In₂CS (space group P3m1, No. 156) by DFT (LDA) → volume 20.1 Å³/atom
Co₂Sc₃F₁₅ (space group Amm2, No. 38) by r²SCAN+U → volume 15.5 Å³/atom
BaV2Ta2O9 (space group Cmc21) by DFT-r2SCAN → magnetic moment 0.29 μB/atom
Ge₇Si₅ (space group Cm, No. 8), (001) biaxial strain, ε = -2.4% by DFT-PBEsol → mean in-plane stress, positive in tension -4.213 GPa
Y₃InH₄ (space group P4/mmm, No. 123) by DFT-r2SCAN → density 5.22 g/cm³, energy above competing phases -3 meV/atom, cohesive energy 3.80 eV/atom, states at Fermi level 0.25 per eV per atom
Al2SbAs (space group P-4m2) by DFT (LDA) → hole mass (harmonic mean over directions) 0.187 m_e
cadmium silicon phosphide chalcopyrite, (110) face by r²SCAN+rVV10 → surface semilocal ionisation energy 5.58 eV, surface semilocal electron affinity 4.05 eV
ordered In₀.₅Al₀.₅Sb (space group P3m1, No. 156) by GW (G₀W₀@PBE) → calculated smallest direct gap 1.052 eV
ordered Sc₀.₆In₀.₄N (space group I4/mmm, No. 139) by PET-MAD-S 1.6 (machine-learned potential) → lowest optical phonon at the zone centre (negative if imaginary) 114.0 cm⁻¹
ordered YAs₀.₅P₀.₅ (space group P4/mmm, No. 123) by SCAN → volume 23.7 Å³/atom
KNb(BO₃)₂ (space group R-3c, No. 167) by r²SCAN+rVV10 → density 3.38 g/cm³, energy above competing phases 32 meV/atom, cohesive energy 6.45 eV/atom
CsCl-type silver bromide by DFT-HSE06 → formation energy -0.30 eV/atom [measured: AgBr (NaCl type, Fm-3m): formation enthalpy = -100 kJ/mol]